Calculated properties

At the HSE06 level, trigonal Br6CsGeSb [P312] shows a unit cell volume of 377.2 Å³ and a number of formula units Z of 1.
At the PBE+U level, orthorhombic Co3Gd2Ge5 [Ibam] shows a unit cell volume of 666.4 Å³ and a number of atoms in the cell of 40.
At the PBEsol level, ZrTi2Ni4Ge4 [Imm2] shows a unit cell volume (Z = 2) of 307.1 Å³.
According to PBEsol, rhombohedral Co6Mo7 [R-3m] has a unit cell volume (hexagonal axes, Z = 3) of 496.2 Å³.
At the PBEsol level, tetragonal Ac2CaO4 [I4/mmm] shows a unit cell volume of 232.5 Å³ and a number of atoms in the cell of 14.
At the PBEsol level, Pt4Bi7Sb [R3] shows a unit cell volume (hexagonal axes, Z = 3) of 898.3 Å³.
According to r²SCAN+rVV10, rhombohedral Dy3S8ScTl4 [R-3m] has a unit cell volume (hexagonal axes, 48 atoms) of 1198 Å³ and a volume per atom of 24.95 Å³.
At the MACE-MPA-0 (machine-learned potential) level, cubic gold (Au) [Fm-3m] shows a unit cell volume of 72.33 Å³ and a number of atoms in the cell of 4.
At the r²SCAN level, rhombohedral N3WY [R3c] shows a unit cell volume (hexagonal axes, Z = 6) of 366.9 Å³.
At the PBEsol level, tolbachite (copper(II) chloride) shows a unit cell volume of 133.9 Å³ and a number of atoms in the cell of 6.
At the SevenNet-0 (machine-learned potential) level, tetragonal Al2PSb [P4/mmm] shows a unit cell volume of 80.57 Å³, a number of formula units Z of 1 and a volume per atom of 20.14 Å³.
According to SevenNet-0 (machine-learned potential), tetragonal CHfPTi [P4/mmm] has a unit cell volume (Z = 1) of 58.51 Å³.
At the BEEF-vdW level, orthorhombic Nb2Si6Ti [C222] shows a unit cell volume of 260.3 Å³ and a number of formula units Z of 2.
According to r²SCAN, Ti2VCoZnSi [Cmcm] has a unit cell volume of 2002 Å³ and a number of formula units Z of 24.
At the rev-vdW-DF2 level, tetragonal Ni2SSe [P4mm] shows a unit cell volume of 68.08 Å³ and a number of formula units Z of 1.
According to rev-vdW-DF2, zavaritskite (BiOF) [P4/nmm] has a unit cell volume of 88.02 Å³, a number of atoms in the cell of 6 and a volume per atom of 14.67 Å³.
According to r²SCAN, orthorhombic Ca3Mo2O7 [Cmc2_1] has a unit cell volume (48 atoms) of 603.8 Å³.
According to r²SCAN, CuNiMoO5 [C2/c] has a unit cell volume of 386.9 Å³ and a number of atoms in the cell of 32.
At the PET-OMAD-S (machine-learned potential) level, orthorhombic Al8OsRu3 [Immm] shows a unit cell volume of 328.6 Å³ and a number of atoms in the cell of 24.
According to r²SCAN, cubic MnNiTaTi [F-43m] has a unit cell volume (16 atoms) of 218.9 Å³.
According to r²SCAN+U+rVV10, monoclinic Cl4CsFeK [P2_1] has a unit cell volume (Z = 2) of 416.8 Å³.
According to r²SCAN+U, cubic cupric oxide (CuO) [Pm-3m] has a unit cell volume of 59.52 Å³, a number of formula units Z of 3 and a volume per atom of 9.920 Å³.
At the AM05 level, tetragonal Ca3Se4Sn [P4/mmm] shows a unit cell volume of 209.8 Å³ and a number of atoms in the cell of 8.
According to r²SCAN, Mn5Co6Ga [P-3m1] has a unit cell volume of 139.7 Å³ and a number of formula units Z of 1.